Task: estimate the BLYP result for C15 PrPt<sub>2</sub>.
Answer: unit-cell volume 509.8 Å³ and number of formula units Z 8

Task: estimate the r2SCAN result for monoclinic wolframite-type CuWO4 (P2/c).
Answer: unit-cell volume 130.3 Å³, number of atoms in the cell 12 and volume per atom 10.86 Å³

Q: What does HSE06 give for Ca<sub>2</sub>LaSnN (P4/mmm, tetragonal)?
A: The unit-cell volume is 122.4 Å³ and the number of formula units Z is 1.

Q: What does PBEsol give for BaLa<sub>2</sub>ZnS<sub>5</sub> (I4/mcm, tetragonal)?
A: The unit-cell volume (36 atoms) is 838.4 Å³ and the volume per atom is 23.29 Å³.

Q: What does PBEsol give for Cr6SnSi (R-3)?
A: The unit-cell volume (hexagonal axes) is 294.6 Å³, the number of atoms in the cell is 24 and the volume per atom is 12.27 Å³.

Q: What does PBEsol give for Sb2CuSn (Fm-3m)?
A: The unit-cell volume is 363.2 Å³ and the number of atoms in the cell is 16.

Task: estimate the r2SCAN result for CaYZn<sub>2</sub>Ge<sub>2</sub> (P-3m1, trigonal).
Answer: unit-cell volume 126.1 Å³ and number of atoms in the cell 6

Q: What does PBEsol give for MgLi<sub>2</sub>SiS<sub>4</sub> (I-42m, tetragonal)?
A: The unit-cell volume (16 atoms) is 315.4 Å³ and the volume per atom is 19.71 Å³.

Q: What does r2SCAN give for BaAsF (Cmcm, orthorhombic)?
A: The unit-cell volume (12 atoms) is 289.4 Å³.

Q: What does r²SCAN+rVV10 give for K<sub>2</sub>InGaTe<sub>4</sub> (I-42m, tetragonal)?
A: The unit-cell volume is 524.2 Å³, the number of formula units Z is 2 and the volume per atom is 32.76 Å³.

Q: What does TPSS give for Ca<sub>2</sub>PtAu (Fm-3m, cubic)?
A: The unit-cell volume (Z = 4) is 356.8 Å³.

Task: estimate the r²SCAN+D4 result for RbO2Cl (Cmcm).
Answer: unit-cell volume (16 atoms) 314.3 Å³

Task: estimate the PET-OMat-S (machine-learned potential) result for PdPt<sub>4</sub> (C2/m, monoclinic).
Answer: unit-cell volume 155.3 Å³ and number of atoms in the cell 10

Q: What does EAM (force field) give for Pd<sub>5</sub>AuCu<sub>4</sub> (Amm2, orthorhombic) (remark: doubtful: it relaxed to a cell whose proportions differ from the given one's by over 8%)?
A: The unit-cell volume is 278.7 Å³ and the number of formula units Z is 2.

Task: estimate the r2SCAN result for Sc<sub>2</sub>CoGe<sub>6</sub> (Amm2, orthorhombic).
Answer: unit-cell volume 315.7 Å³ and number of formula units Z 2

Task: estimate the r2SCAN result for Sr<sub>2</sub>GaTaO<sub>6</sub> (I4/m, tetragonal).
Answer: unit-cell volume 245.6 Å³ and number of formula units Z 2